compound & symmetry & theory & result \\
\hline
Zr$_2$Ti$_4$Zn$_3$N$_3$ & C2/c & DFT (r2SCAN) & PDOS(E$_F$) of zirconium 4d orbitals per eV per atom of Zr 0.64; PDOS(E$_F$) of titanium 3d orbitals per eV per atom of Ti 0.82; PDOS(E$_F$) of zinc 3d orbitals per eV per atom of Zn 0.018; PDOS(E$_F$) of nitrogen 2p orbitals per eV per atom of N 0.060 \\
ScPt$_2$Al$_4$ & Pnma & DFT (r2SCAN) & PDOS(E$_F$) of scandium 3d orbitals per eV per atom of Sc 0.88; PDOS(E$_F$) of platinum 5d orbitals per eV per atom of Pt 0.17; PDOS(E$_F$) of aluminum 3p orbitals per eV per atom of Al 0.34 \\
MgTaCoIr & F-43m & DFT (r2SCAN) & PDOS(E$_F$) of tantalum 5d orbitals per eV per atom of Ta 0.46; PDOS(E$_F$) of cobalt 3d orbitals per eV per atom of Co 0.26; PDOS(E$_F$) of iridium 5d orbitals per eV per atom of Ir 0.22 \\
Nb$_4$As$_3$ & Cmcm & DFT (r2SCAN) & PDOS(E$_F$) of niobium 4d orbitals per eV per atom of Nb 0.77; PDOS(E$_F$) of arsenic 4s orbitals per eV per atom of As 0.012; PDOS(E$_F$) of arsenic 4p orbitals per eV per atom of As 0.090 \\
Hf$_3$Co$_2$Si$_3$ & Cmcm & DFT (r2SCAN) & PDOS(E$_F$) of hafnium 5d orbitals per eV per atom of Hf 0.64; PDOS(E$_F$) of cobalt 3d orbitals per eV per atom of Co 0.76; PDOS(E$_F$) of silicon 3p orbitals per eV per atom of Si 0.12 \\
Pd14CuSi & Amm2 & DFT (r2SCAN) & PDOS(E$_F$) of palladium 4d orbitals per eV per atom of Pd 1.15; PDOS(E$_F$) of copper 3d orbitals per eV per atom of Cu 0.30; PDOS(E$_F$) of silicon 3p orbitals per eV per atom of Si 0.23 \\
SrCuAgGe$_2$ & I-4m2 & DFT (r2SCAN) & PDOS(E$_F$) of strontium 4d orbitals per eV per atom of Sr 0.26; PDOS(E$_F$) of copper 3d orbitals per eV per atom of Cu 0.13; PDOS(E$_F$) of silver 4d orbitals per eV per atom of Ag 0.079; PDOS(E$_F$) of germanium 4s orbitals per eV per atom of Ge 0.038; PDOS(E$_F$) of germanium 4p orbitals per eV per atom of Ge 0.41 \\
Fe$_3$Rh$_4$Zn & Pmmm & DFT (r2SCAN) & PDOS(E$_F$) of iron 3d orbitals per eV per atom of Fe 0.48; PDOS(E$_F$) of rhodium 4d orbitals per eV per atom of Rh 0.12; PDOS(E$_F$) of zinc 3d orbitals per eV per atom of Zn 0.007 \\
BaYPd$_2$P$_2$ & P-3m1 & DFT (r2SCAN) & PDOS(E$_F$) of barium 5d orbitals per eV per atom of Ba 0.10; PDOS(E$_F$) of yttrium 4d orbitals per eV per atom of Y 0.22; PDOS(E$_F$) of palladium 4d orbitals per eV per atom of Pd 0.20; PDOS(E$_F$) of phosphorus 3p orbitals per eV per atom of P 0.26 \\
PrCuSn & P6$_3$/mmc & DFT (r2SCAN) & PDOS(E$_F$) of praseodymium 5d orbitals per eV per atom of Pr 0.49; PDOS(E$_F$) of copper 3d orbitals per eV per atom of Cu 0.063; PDOS(E$_F$) of tin 5s orbitals per eV per atom of Sn 0.004; PDOS(E$_F$) of tin 5p orbitals per eV per atom of Sn 0.12 \\
Rb$_{10}$Au$_4$Se & R-3m & DFT (r2SCAN) & PDOS(E$_F$) of gold 5d orbitals per eV per atom of Au 0.006; PDOS(E$_F$) of selenium 4p orbitals per eV per atom of Se 0.10 \\
Zr3NbRu4 & Pmmm & DFT (r2SCAN) & PDOS(E$_F$) of zirconium 4d orbitals per eV per atom of Zr 0.27; PDOS(E$_F$) of niobium 4d orbitals per eV per atom of Nb 0.79; PDOS(E$_F$) of ruthenium 4d orbitals per eV per atom of Ru 0.53 \\
Sm$_5$Ge$_3$C & P6$_3$/mcm & DFT (r2SCAN) & PDOS(E$_F$) of samarium 5d orbitals per eV per atom of Sm 0.81; PDOS(E$_F$) of germanium 4s orbitals per eV per atom of Ge 0.007; PDOS(E$_F$) of germanium 4p orbitals per eV per atom of Ge 0.84; PDOS(E$_F$) of carbon 2p orbitals per eV per atom of C 0.90 \\
YZrRh & P-62m & DFT (r2SCAN) & PDOS(E$_F$) of yttrium 4d orbitals per eV per atom of Y 0.89; PDOS(E$_F$) of zirconium 4d orbitals per eV per atom of Zr 1.24; PDOS(E$_F$) of rhodium 4d orbitals per eV per atom of Rh 0.35 \\
Sc3Au11 & Immm & DFT (r2SCAN) & PDOS(E$_F$) of scandium 3d orbitals per eV per atom of Sc 0.96; PDOS(E$_F$) of gold 5d orbitals per eV per atom of Au 0.091 \\
RbAcAu$_2$Sb$_2$ & P-3m1 & r2SCAN+rVV10 & PDOS(E$_F$) of actinium 6d orbitals per eV per atom of Ac 0.41; PDOS(E$_F$) of actinium 5f orbitals per eV per atom of Ac 0.028; PDOS(E$_F$) of gold 5d orbitals per eV per atom of Au 0.035; PDOS(E$_F$) of antimony 5s orbitals per eV per atom of Sb 0.008; PDOS(E$_F$) of antimony 5p orbitals per eV per atom of Sb 0.13 \\
CaZn$_2$Ge$_2$ & P4/nmm & DFT (r2SCAN) & PDOS(E$_F$) of calcium 3d orbitals per eV per atom of Ca 0.13; PDOS(E$_F$) of zinc 3d orbitals per eV per atom of Zn 0.012; PDOS(E$_F$) of germanium 4s orbitals per eV per atom of Ge 0.040; PDOS(E$_F$) of germanium 4p orbitals per eV per atom of Ge 0.33 \\
FeAl$_3$ & Cmcm & DFT (r2SCAN) & PDOS(E$_F$) of iron 3d orbitals per eV per atom of Fe 0.79; PDOS(E$_F$) of aluminum 3p orbitals per eV per atom of Al 0.15 \\
BaMg$_3$ & Cmcm & DFT (r2SCAN) & PDOS(E$_F$) of barium 5d orbitals per eV per atom of Ba 1.11 \\
Sc3Ru2In & P4/mmm & DFT (r2SCAN) & PDOS(E$_F$) of scandium 3d orbitals per eV per atom of Sc 0.44; PDOS(E$_F$) of ruthenium 4d orbitals per eV per atom of Ru 0.33; PDOS(E$_F$) of indium 5s orbitals per eV per atom of In 0.029; PDOS(E$_F$) of indium 5p orbitals per eV per atom of In 0.31 \\
Ti$_4$InC$_2$Sb & P-6m2 & DFT (r2SCAN) & PDOS(E$_F$) of titanium 3d orbitals per eV per atom of Ti 0.56; PDOS(E$_F$) of indium 5s orbitals per eV per atom of In 0.021; PDOS(E$_F$) of indium 5p orbitals per eV per atom of In 0.090; PDOS(E$_F$) of carbon 2p orbitals per eV per atom of C 0.039; PDOS(E$_F$) of antimony 5s orbitals per eV per atom of Sb 0.016; PDOS(E$_F$) of antimony 5p orbitals per eV per atom of Sb 0.38 \\
ScNiBN & P4/nmm & DFT (r2SCAN) & PDOS(E$_F$) of scandium 3d orbitals per eV per atom of Sc 0.43; PDOS(E$_F$) of nickel 3d orbitals per eV per atom of Ni 0.51; PDOS(E$_F$) of boron 2p orbitals per eV per atom of B 0.23; PDOS(E$_F$) of nitrogen 2p orbitals per eV per atom of N 0.11 \\
PuOs$_4$P$_{12}$ & Im-3 & DFT (r2SCAN) & PDOS(E$_F$) of plutonium 6d orbitals per eV per atom of Pu 0.027; PDOS(E$_F$) of plutonium 5f orbitals per eV per atom of Pu 1.62; PDOS(E$_F$) of osmium 5d orbitals per eV per atom of Os 0.088; PDOS(E$_F$) of phosphorus 3p orbitals per eV per atom of P 0.042 \\
YNi$_5$Ge$_3$ & Pnma & DFT (r2SCAN) & PDOS(E$_F$) of yttrium 4d orbitals per eV per atom of Y 0.52; PDOS(E$_F$) of nickel 3d orbitals per eV per atom of Ni 0.48; PDOS(E$_F$) of germanium 4s orbitals per eV per atom of Ge 0.021; PDOS(E$_F$) of germanium 4p orbitals per eV per atom of Ge 0.30 \\
YPd$_3$Al$_2$ & P6/mmm & DFT (r2SCAN) & PDOS(E$_F$) of yttrium 4d orbitals per eV per atom of Y 0.76; PDOS(E$_F$) of palladium 4d orbitals per eV per atom of Pd 0.23; PDOS(E$_F$) of aluminum 3p orbitals per eV per atom of Al 0.42 \\
Ba$_4$AgAl & P4/mmm & r2SCAN+rVV10 & PDOS(E$_F$) of barium 5d orbitals per eV per atom of Ba 0.69; PDOS(E$_F$) of silver 4d orbitals per eV per atom of Ag 0.028; PDOS(E$_F$) of aluminum 3p orbitals per eV per atom of Al 0.72 \\
Nb$_5$Mo$_4$Pd & P4/mmm & DFT (r2SCAN) & PDOS(E$_F$) of niobium 4d orbitals per eV per atom of Nb 0.91; PDOS(E$_F$) of molybdenum 4d orbitals per eV per atom of Mo 0.58; PDOS(E$_F$) of palladium 4d orbitals per eV per atom of Pd 0.68 \\
La$_2$MnNiSi$_4$ & Amm2 & DFT (r2SCAN) & PDOS(E$_F$) of lanthanum 5d orbitals per eV per atom of La 0.38; PDOS(E$_F$) of lanthanum 4f orbitals per eV per atom of La 0.082; PDOS(E$_F$) of manganese 3d orbitals per eV per atom of Mn 0.78; PDOS(E$_F$) of nickel 3d orbitals per eV per atom of Ni 0.49; PDOS(E$_F$) of silicon 3p orbitals per eV per atom of Si 0.19 \\
CaPd$_2$Ga & P6$_3$/mmc & DFT (r2SCAN) & PDOS(E$_F$) of calcium 3d orbitals per eV per atom of Ca 0.26; PDOS(E$_F$) of palladium 4d orbitals per eV per atom of Pd 0.16; PDOS(E$_F$) of gallium 4s orbitals per eV per atom of Ga 0.066; PDOS(E$_F$) of gallium 4p orbitals per eV per atom of Ga 0.55 \\
Ca$_8$P$_5$ & Amm2 & r2SCAN+rVV10 & PDOS(E$_F$) of calcium 3d orbitals per eV per atom of Ca 0.30; PDOS(E$_F$) of phosphorus 3p orbitals per eV per atom of P 0.084 \\
HfV$_2$Al$_4$ & I4/mmm & DFT (r2SCAN) & PDOS(E$_F$) of hafnium 5d orbitals per eV per atom of Hf 0.69; PDOS(E$_F$) of vanadium 3d orbitals per eV per atom of V 0.32; PDOS(E$_F$) of aluminum 3p orbitals per eV per atom of Al 0.078 \\
Ag$_6$ZnIn & P4/mmm & DFT (r2SCAN) & PDOS(E$_F$) of silver 4d orbitals per eV per atom of Ag 0.044; PDOS(E$_F$) of zinc 3d orbitals per eV per atom of Zn 0.004; PDOS(E$_F$) of indium 5s orbitals per eV per atom of In 0.096; PDOS(E$_F$) of indium 5p orbitals per eV per atom of In 0.54 \\